First-principles data

DFT-r2SCAN run on Rb2Sc(HPO3)2Cl [#164] (remark: without LO-TO splitting) finished: top zone-centre optical mode = 2367 cm^-1
DFT-r2SCAN run on Mg2SnSiN4 [#121], 4.5 GPa finished: harmonic mean of the directional hole effective masses = 1.375 mₑ
DFT-r2SCAN run on Hf2TiCu [#123] finished: computed band gap in the presence of spin-orbit coupling = 0.00 eV
DFT-HSE06 run on C17H16N2O4 [P-1] finished: computed minimum direct energy gap = 4.22 eV, computed band gap in the presence of spin-orbit coupling = 4.16 eV
r²SCAN + SOC run on Hf2ZrNi4Bi4 [#121], n-type conduction (remark: The undoped crystal's own electrons and holes change the coefficient by 10 μV/K or more up to 10¹⁸ per cm³ at 600 K and up to 10¹⁹ at 900 K, and the second set's often at heavier doping and lower temperature too. Those values hang on the gap, and on giving electrons and holes the same relaxation time. HSE06 gives these bands a gap of 0.63 eV) finished: Seebeck coefficient at 900 K and a carrier concentration of 1e+18 cm⁻³ = -152 uV/K, Seebeck coefficient at 900 K and a carrier concentration of 1e+19 cm⁻³ = -325 uV/K, Seebeck coefficient at 900 K and a carrier concentration of 1e+20 cm⁻³ = -322 uV/K, Seebeck coefficient at 900 K and a carrier concentration of 1e+21 cm⁻³ = -151 uV/K
DFT-r2SCAN run on crystalline Ir3Pt–amorphous ZrO2 interface, interfacial oxygen 4.5 nm⁻² (remark: a learned potential made the glass) finished: separated-electrode WF = 6.295 eV, work per unit area to separate the interface without relaxation = 1.683 J/m²
r²SCAN+U run on La2NiO3F2 [#66], Va_F^0 center, in the fluorine-rich limit finished: change in net magnetisation = 1 μB
DFT-PBEsol run on BaPb3O4 [#107] finished: lowest zone-center optical phonon frequency (negative if imaginary) = 57.30 cm^-1, mean electronic dielectric constant ε_∞ = 6.202, zero-frequency electronic refractive index (directional average) = 2.490, Δn (n_e − n_o) = -0.201
r²SCAN with HSE06 band edges run on HfTi3O8 [#2], Cr_Hf center finished: 0–0 transition energy for electron capture starting from charge state 0 = 2.12 eV, lattice relaxation energy for electron capture by the 0 charge state = 1.17 eV, mean phonon energy of the q → q − 1 electron-capture transition with q = 0 = 54 meV, lower bound on the Huang–Rhys factor S for electron capture in charge state 0 = 21.6, classical NMP barrier (e⁻ capture, initial charge state 0) = 0.19 eV, E_em (radiative e⁻ capture, initial charge 0) = 0.94 eV
DFT-HSE06 run on CaMg2N2 [P-3m1], Al on Mg's site finished: donor level (0/1+) above E_v = 3.24 eV, donor level (0/1+) below E_c = 0.01 eV
DFT-r2SCAN run on Sc3Pt2CuIn3 [#189] finished: In 5s orbital occupancy per atom = 1.2, occupied In 5s band centre relative to E_F = -6.07 eV, In 5p orbital occupancy per atom = 2.5, occupied In 5p band centre relative to E_F = -2.89 eV
r²SCAN+rVV10 run on W2MoTe4Se2 [P-6m2] finished: mean Bader charge on tungsten atoms = 0.70 e, mean Bader charge on molybdenum atoms = 1.11 e, mean Bader charge on tellurium atoms = -0.34 e, mean Bader charge on selenium atoms = -0.57 e
DFT-r2SCAN run on Au3Sb2 [#166] (remark: metallic, and in good metals electrons carry most of the heat) finished: bulk-to-shear modulus ratio = 4.22, longitudinal wave speed c_L = 3.22 km s⁻¹, shear sound velocity = 1.37 km s⁻¹, average sound speed v_avg = 1.55 km s⁻¹, T_Debye = 163 K, glass limit of κ_lat = 0.42 W/(m K)
r²SCANh run on Hf11RuN16 [#3] finished: site magnetic moment (max.) = 1.06 μB, volume magnetization μ_0M = 0.00 T
r²SCAN+rVV10 run on film of Fm-3m LaTe(100) on Fm-3m PbF2(110) (remark: this method failed a lab check: work of separation) finished: ideal work of separation (W_sep) = 1.15 J/m²
DFT-r2SCAN run on PaCu2Sn [P63/mmc] finished: first-neighbor distance r(Cu–Cu) = 2.57 Å, Cu–Sn nearest-neighbor distance = 2.73 Å, Pa–Cu nearest-neighbor distance = 2.88 Å